Simulation summary

When KY2CuS4 (#63) is calculated with r2SCAN + spin-orbit coupling (remark: The undoped crystal's own electrons and holes change the coefficient by 10 μV/K or more up to 10¹⁸ per cm³ at 900 K, and the second set's often at heavier doping and lower temperature too. Those values hang on the gap, and on giving electrons and holes the same relaxation time. r2SCAN usually makes a gap too narrow), the undoped electrical conductivity over relaxation time at 600 K is 6.9e-05 ×10¹⁸ per Ω m s and the undoped electrical conductivity over relaxation time at 900 K is 0.0061 ×10¹⁸ per Ω m s. We ran r2SCAN + spin-orbit coupling on Cu2InGaSe4 (#121) (remark: The undoped crystal's own electrons and holes change the coefficient by 10 μV/K or more up to 10¹⁹ per cm³ at 300 K, up to 10¹⁹ at 600 K and up to 10²⁰ at 900 K, and the second set's often at heavier doping and lower temperature too. Those values, of which some even have their sign reversed, hang on the gap, and on giving electrons and holes the same relaxation time. r2SCAN usually makes a gap too narrow. HSE06 gives these bands a gap of 0.78 eV) and found that its undoped electrical conductivity over relaxation time at 300 K is 0.18 ×10¹⁸ per Ω m s, its undoped electrical conductivity over relaxation time at 600 K is 0.94 ×10¹⁸ per Ω m s and its undoped electrical conductivity over relaxation time at 900 K is 2.2 ×10¹⁸ per Ω m s.